| crystal | case | method | remark | result |
|---|---|---|---|---|
| 4H-SiC | migration of the In interstitial, charge state +1 | RPA+ on HSE06's orbitals | The program warned of gap_may_close; this method missed its lab check | energy barrier for diffusion within the (0 0 1) plane 3.30 eV |
| wurtzite AlN | Al-vacancy-assisted migration of Al-site Mg, charge state -4 | HSE06 | The guest and the vacancy have formal charges of one sign, so they may repel, and be kept together only by the definition; this method missed its lab check | energy barrier for diffusion within the (0 0 1) plane 2.39 eV |
| In2O3 | In migration by the vacancy mechanism, bixbyite, charge -3 | CCSD(T) embedded in RPA+ | not checked against measurements | activation energy for one hop over the second-shortest distance (3.37 Å) 2.17 eV |